Q: What does r2SCAN+SOC give for holes in CaB2O(OH)6·2H2O (space group P-1) (remark: The holes are so heavy that they may hop rather than move in bands, which the calculation assumes)?
A: The (S²σ/τ)_max at T = 300 K is 3.2 ×10¹⁰ W/(m K² s), the (S²σ/τ)_max at T = 600 K is 3.6 ×10¹⁰ W/(m K² s) and the (S²σ/τ)_max at T = 900 K is 4.2 ×10¹⁰ W/(m K² s).

Task: estimate the r2SCAN+SOC result for free holes in HgAsP (space group R3m) (remark: The undoped crystal's own electrons and holes change the coefficient by 10 μV/K or more up to 10¹⁸ per cm³ at 600 K and up to 10¹⁹ at 900 K, and the second set's often at heavier doping and lower temperature too. Those values, of which some even have their sign reversed, hang on the gap, and on giving electrons and holes the same relaxation time. r2SCAN usually makes a gap too narrow. HSE06 gives these bands a gap of 0.70 eV).
Answer: (S²σ/τ)_max at T = 300 K 17 ×10¹⁰ W/(m K² s), (S²σ/τ)_max at T = 600 K 34 ×10¹⁰ W/(m K² s) and (S²σ/τ)_max at T = 900 K 52 ×10¹⁰ W/(m K² s)